Calculated properties

orthorhombic Ca<sub>2</sub>MgO<sub>3</sub> in Immm, #71, S-on-O substitution (site 2 of 2), sublattice concentration 1/15
functional: DFT (r2SCAN)
energy of substitution: 3.12 eV

Ru2PtGa4 in I4/mmm, Ir substituting for Pt, 1 in 4
functional: DFT-LDA
remark: doubtful: it includes the strain energy of another functional's geometry
energy of substitution: 0.11 eV

anatase TiO2 in I41/amd, Bi substituting for Ti, 1 in 10
functional: r²SCAN+D3(BJ)-ATM
energy of substitution: 8.29 eV

chalcopyrite CdSnAs<sub>2</sub>, Bi-on-Cd substitution, sublattice concentration 1/8
functional: DFT-LDA
remark: doubtful: it includes the strain energy of another functional's geometry
energy of substitution: 1.53 eV

Mg3AuN in Pm-3m, Se substituting for N, 1 in 8
functional: SevenNet-0 (machine-learned potential)
energy of substitution: 0.77 eV

triclinic AgZn<sub>3</sub>InS<sub>5</sub> in P1, #1, Se-on-S substitution (site 2 of 10), sublattice concentration 1/20
functional: r²SCAN+D3(BJ)-ATM
remark: doubtful: it includes the strain energy of another functional's geometry
energy of substitution: 0.41 eV

Sc5IrZn4 in P4/mmm, Mg substituting for Sc (site 1 of 3), 1 in 20
functional: MACE-MPA-0 (machine-learned potential)
energy of substitution: 0.41 eV

wurtzite GaN, Be-on-Ga substitution, sublattice concentration 1/18
functional: DFT (r2SCAN)
energy of substitution: 1.21 eV

triclinic TiV<sub>3</sub>O<sub>8</sub> in P1, #1, Ta-on-vanadium substitution (site 1 of 3), sublattice concentration 1/9
functional: DFT-LDA
remark: doubtful: it includes the strain energy of another functional's geometry
energy of substitution: -1.52 eV

monoclinic Ba<sub>2</sub>Ir<sub>3</sub>O<sub>8</sub> in C2/m, #12, F-on-O substitution (site 2 of 3), sublattice concentration 1/16
functional: vdW-DF
remark: doubtful: it includes the strain energy of another functional's geometry
energy of substitution: -0.66 eV

monoclinic BaSr<sub>2</sub>CaTe<sub>4</sub> in P2/m, #10, Bi-on-Te substitution (next to 2 Ba, 1 Ca and 3 Sr), sublattice concentration 1/16
functional: mBEEF
remark: doubtful: it includes the strain energy of another functional's geometry
energy of substitution: 3.14 eV

trigonal TiSn<sub>2</sub>S<sub>2</sub>Se<sub>4</sub> in P-3m1, #164, P-on-Se substitution (next to 3 Ti), sublattice concentration 1/16
functional: rVV10
remark: doubtful
energy of substitution: 1.37 eV

tetragonal Hf<sub>3</sub>Te<sub>2</sub> in I4/mmm, #139, Mg-on-Hf substitution (13-fold site), sublattice concentration 1/15
functional: mBEEF
remark: doubtful: it includes the strain energy of another functional's geometry
energy of substitution: 0.81 eV

ZnSnSb2 in I-42d, Li substituting for Zn, 1 in 8
functional: DFT (PBEsol)
energy of substitution: -0.12 eV

monoclinic Pd<sub>5</sub>Ag<sub>7</sub>Sn<sub>3</sub>Sb in Pm, #6, Pb-on-Ag substitution (site 6 of 7), sublattice concentration 1/14
functional: SOGGA
remark: doubtful: it includes the strain energy of another functional's geometry
energy of substitution: 0.81 eV

trigonal Sc<sub>2</sub>GeSb<sub>2</sub>Te<sub>7</sub> in P-3m1, #164, Bi-on-Te substitution (next to 3 Sc), sublattice concentration 1/21
functional: DFT-LDA
remark: doubtful: it includes the strain energy of another functional's geometry
energy of substitution: 1.85 eV

ZnSnPSb in I212121, Se substituting for P, 1 in 8
functional: hybrid DFT (HSE06)
energy of substitution: 0.11 eV

n = 2 Ruddlesden–Popper Sr<sub>3</sub>Ti<sub>2</sub>O<sub>7</sub>, Zr-on-Ti substitution, sublattice concentration 1/8
functional: DFT (r2SCAN)
energy of substitution: -0.10 eV

Cd7ZnSeTe7 in Cm, P substituting for Te (site 3 of 7), 1 in 21
functional: r²SCAN+D3(BJ)
remark: doubtful: it includes the strain energy of another functional's geometry
energy of substitution: 1.64 eV

PtTeSe4 in C2/m, As substituting for Se (2-fold site), 1 in 24
functional: optB88-vdW
remark: doubtful: it includes the strain energy of another functional's geometry
energy of substitution: 0.14 eV